Formula	Space group	System	Method	Remark	Result
Zn₄Au₃PtSr₂	P4̄m2, #115	-	r2SCAN meta-GGA	-	field gradient Vzz (Sr) 0.61 ×10²¹ V/m²; field gradient's asymmetry (Sr) 0.72; quadrupole coupling size (Sr) 4.50 MHz; highest NQR line (Sr) 0.718 MHz
wolframite-type scandium tantalate	-	Taᵢ	r2SCAN with HSE06 band edges	-	transition level above valence band (+5/+4) 3.36 eV; transition level below conduction band (+5/+4) 2.44 eV; transition level above valence band (+4/+3) 3.38 eV; transition level below conduction band (+4/+3) 2.43 eV; transition level above valence band (+3/+2) 3.84 eV; transition level below conduction band (+3/+2) 1.97 eV
WLuBa₂O₆	P4/mmm, #123	+2% uniaxial strain along [100]	MVS	-	density of states within about 0.2 eV of the Fermi level 0.120 states/eV per atom
double perovskite MoZnBa₂O₆	-	-	r2SCAN meta-GGA	-	bulk over shear modulus 2.24; longitudinal sound speed 5.83 km/s; transverse sound speed 3.08 km/s; mean sound speed 3.45 km/s; Debye temperature 433 K; minimum lattice thermal conductivity 1.2 W/(m K)
IrRhZr₂Ge₂	Pmc2₁, #26	-	r2SCAN meta-GGA	-	states at the Fermi level 0.60 per eV per atom
KCrHfS4	P2/m	-	r2SCAN meta-GGA	-	cohesive energy with spin-orbit coupling 4.71 eV/atom
CdC6O4Cl2·3H2O	C2/c	-	r2SCAN+rVV10	-	electrons per atom (filled shells, O 2p) 4.8; band centre from the valence band top (filled shells, O 2p) -4.71 eV; electrons per atom (filled shells, Cl 3p) 5.0; band centre from the valence band top (filled shells, Cl 3p) -3.61 eV
Ba₂CmMoO₆	P1̄, #2	-	HSE06 hybrid DFT	-	sizes of the largest moments within atomic spheres (Cm) 6.33 μB; sizes of the largest moments within atomic spheres (Mo) 0.50 μB
GdCmV₂O₈	I4̄m2, #119	-	r2SCAN meta-GGA	-	net moment 0.00 μB per formula unit
Cu4SiP8	I41/a	Si vacancy, in the growth that favours it most	r2SCAN with HSE06 band edges	-	formation energy with Fermi level at valence band top (charge -3) 7.01 eV; formation energy with Fermi level at valence band top (charge -4) 8.76 eV
Pt₂Ta₅Ti	P4̄m2, #115	-	r2SCAN meta-GGA	-	volume 17.0 Å³/atom
GaAl3BP5	R3m	-1% biaxial strain in the (0001) plane	r2SCAN meta-GGA	-	volume 18.5 Å³/atom
Am₂YO₆	Immm, #71	-	r2SCAN meta-GGA	-	electrons per atom (filled shells, Y 4d) 1.1; band centre from the Fermi level (filled shells, Y 4d) -3.55 eV; electrons per atom (filled shells, Am 6d) 1.3; band centre from the Fermi level (filled shells, Am 6d) -4.04 eV; electrons per atom (filled shells, Am 5f) 5.9; band centre from the Fermi level (filled shells, Am 5f) -1.54 eV
InGa4P2Sb3	R3m	-	r2SCAN+SOC	-	density of states within about 0.2 eV of the Fermi level 0.018 states/eV per atom
Fm3̄m Ir₂P(111)/P1̄ Fe₃Al₂Si₃(001) stack	-	-	r2SCAN+rVV10	this method failed a lab check: work of separation	work of separation 3.87 J/m²
La6RhAu3	P21/c	-	r2SCAN meta-GGA	-	electrons per atom (filled shells, Au 5d) 9.5; band centre from the Fermi level (filled shells, Au 5d) -5.11 eV
ScK₂P₂S₇	P1̄, #2	-	r2SCAN + SOC	-	valence spin splitting 0.00 meV; valence spin splitting coefficient α 0.00 eV Å; conduction spin splitting 0.00 meV; conduction spin splitting coefficient α 0.00 eV Å
magnesium silicon phosphide (MgSiP₂)	Pna2₁, #33	V_Mg	r2SCAN with HSE06 band edges	further charges may be stable	zero phonon line (electron capture at charge -1) 1.38 eV; relaxation energy (electron capture at charge -1) 0.24 eV; mean phonon energy (electron capture at charge -1) 42 meV; lower bound on the Huang Rhys factor (electron capture at charge -1) 5.7; classical barrier to nonradiative capture (electron capture at charge -1) 1.36 eV; emission peak if radiative (electron capture at charge -1) 1.14 eV
Ni₃Si₀.₂₅Sn₀.₇₅	Pm3̄m, #221	configurationally random alloy	r2SCAN meta-GGA	-	volume 12.0 Å³/atom
VFeSbO₆	P4₂nm, #102	at 300 K	r2SCAN+U	-	frequency below which heat is carried (50%) 88 cm-1; frequency below which heat is carried (90%) 243 cm-1
W2CoB2	P4/mbm	(211) surface, no spin	r2SCAN meta-GGA	-	surface energy 3.18 J/m2
Cs₂W₃O₁₂Te	P6₃, #173	-	HSE06+D3	of the electrons alone, at long wavelengths	refractive index 1.98; birefringence 0.123
Bi₂CrZr₆	P6̄2m, #189	-	r2SCAN meta-GGA	-	resistivity times mean free path along worst axis 47.4 ×10⁻¹⁶ Ω m²; spin polarisation of current 41 %
In₇As₅S₃	P3m1, #156	-	r2SCAN+rVV10	-	formation energy -0.42 eV/atom